ordered Sn0.5Ge0.5Si2N4 (No. 6) (+1% uniaxial strain along [100]) was studied in r2SCAN, where its longest Sn bond length in the first coordination shell equals 2.019 angstrom.